Simulation summary

With MACE-MPA-0 (machine-learned potential), we obtain for LaYPdZn (Amm2) a volume of the conventional unit cell (Z = 2) of 199.8 Å³.
Calculations on SrPtGe3 (I4mm) with PET-OMat-S (machine-learned potential) yield a cell volume V (Z = 2) of 211.4 Å³.
With r²SCAN+rVV10, we obtain for NaCaNbS4 (Pnma) a unit cell volume (28 atoms) of 725.5 Å³.
With DFT-LDA, we obtain for SrPd2SiSb (I4mm) a unit cell volume of 199.6 Å³ and a number of atoms in the cell of 10.
With r2SCAN meta-GGA, we obtain for BaTaO3 (Pm-3m) a cell volume of 68.72 Å³, a number of formula units Z of 1 and a volume per atom of 13.74 Å³.
Calculations on ScI2 (Fm-3m) with rev-vdW-DF2 yield a unit cell volume (12 atoms) of 395.6 Å³ and a volume per atom of 32.97 Å³.
Calculations on MnFeC (P63mc) with DFT (PBEsol) yield a unit-cell volume (6 atoms) of 50.94 Å³.
Calculations on V12FeGe3 (Pmmm) with r2SCAN meta-GGA yield a conventional cell volume (Z = 1) of 209.1 Å³.
Calculations on YSc6GaN8 (Cmmm) with HSE06 hybrid DFT yield a unit-cell volume (Z = 2) of 367.5 Å³ and a volume per atom of 11.49 Å³.
With r²SCAN+U, we obtain for MnCr2TeO8 (Cmmm) a volume of the unit cell of 243.6 Å³ and a number of atoms in the cell of 24.
With HSE06 hybrid DFT, we obtain for Au4Li3 (Immm) a volume of the unit cell (14 atoms) of 219.2 Å³.
Calculations on Cu3Ta7O19 (P63) with r²SCAN+U yield a unit cell volume of 680.3 Å³ and a number of atoms in the cell of 58.
With r2SCAN meta-GGA, we obtain for Zr3PbC2 MAX phase a unit cell volume (Z = 2) of 201.4 Å³ and a volume per atom of 16.78 Å³.
With r2SCAN meta-GGA, we obtain for Zr35Ru (P-6m2) a unit cell volume of 832.3 Å³ and a number of formula units Z of 1.
With r2SCAN meta-GGA, we obtain for monoclinic ZrO2 (P21/c) a cell volume of 141.6 Å³ and a number of atoms in the cell of 12.
Calculations on NaLa(O2)2 (I41/amd) with r2SCAN meta-GGA yield a unit cell volume (24 atoms) of 313.0 Å³.
With r²SCAN+rVV10, we obtain for Sr2Zn2I (R-3m) a unit cell volume (hexagonal axes, Z = 3) of 459.1 Å³.
With r2SCAN meta-GGA, we obtain for Y2SbTe (P4/mmm) a volume of the unit cell of 118.2 Å³ and a number of formula units Z of 1.
Calculations on AuIn2Sn2 (I4/mmm) with optB88-vdW yield a cell volume V of 263.8 Å³ and a number of formula units Z of 2.
With DFT (PBEsol), we obtain for BaNiSn2 (Cmcm) a unit cell volume of 404.7 Å³ and a number of atoms in the cell of 16.
Calculations on NaAgF2 (P4/mmm) with PET-MAD-S 1.6 (machine-learned potential) yield a conventional cell volume (Z = 1) of 56.19 Å³.
With DFT (PBEsol), we obtain for TaNbC2 (P-3m1) a unit cell volume of 46.30 Å³, a number of formula units Z of 1 and a volume per atom of 11.57 Å³.
Calculations on BaOsFeO6 (P312) with PET-OMat-S (machine-learned potential) yield a unit-cell volume of 139.2 Å³ and a number of atoms in the cell of 9.
With r²SCAN+rVV10, we obtain for ZrRhZn (Cmcm) a cell volume (12 atoms) of 199.4 Å³.
Calculations on Mg2TiON2 (P-3m1) with r2SCAN meta-GGA yield a volume of the conventional unit cell (6 atoms) of 57.60 Å³.
With PW91, we obtain for fluorite-type CoSi2 a volume of the conventional unit cell of 155.6 Å³ and a number of atoms in the cell of 12.
With DFT (PBEsol), we obtain for CuZn8 (I4/mmm) a cell volume of 245.0 Å³ and a number of formula units Z of 2.
With optB86b-vdW, we obtain for PI3·H2O (Cm) a unit cell volume (Z = 2) of 364.1 Å³.
With r2SCAN meta-GGA, we obtain for elpasolite Cs2AgInCl6 a conventional cell volume of 1161 Å³ and a number of formula units Z of 4.
Calculations on MgHg3Te4 (R3m) with DFT (PBEsol) yield a unit-cell volume (hexagonal axes) of 826.2 Å³, a number of formula units Z of 3 and a volume per atom of 34.42 Å³.
Calculations on L10 TaIr with r2SCAN meta-GGA yield a unit cell volume of 31.68 Å³ and a number of atoms in the cell of 2.
Calculations on Zn2PN3 (Cmc21) with DFT (PBEsol) yield a unit cell volume (24 atoms) of 249.8 Å³.